Calculated properties

* cubic Sr<sub>2</sub>Ca<sub>6</sub>Pt (space group Fm-3m): r²SCAN calculated E<sub>g</sub> 0.00 eV